Calculated properties

Pd6TiY (space group Pmm2)
functional: DFT-PBEsol
density of states within about 0.2 eV of the Fermi level: 0.394 states/eV per atom
shear modulus (Hill average): 55.85 GPa
Young's modulus (Hill average): 150.6 GPa
Poisson's ratio (Hill average): 0.349
longitudinal speed of sound in a polycrystal: 4.848 km/s
transverse speed of sound in a polycrystal: 2.337 km/s

ordered Si0.125Ge0.875 (space group P-4m2), uniaxial strain ε = +1.5% along [001]
functional: MGGAC
calculated band gap: 1.10 eV

Al3Mn2Ti3 (space group Immm)
functional: DFT-r2SCAN
states at the Fermi level per eV per atom of its element (Ti 3d): 0.90
states at the Fermi level per eV per atom of its element (Mn 3d): 0.58
states at the Fermi level per eV per atom of its element (Al 3p): 0.21

CoNi3Ti4 (space group Cm), Cm ordering, 50% unlike pairs
functional: DFT-r2SCAN
calculated band gap: 0.00 eV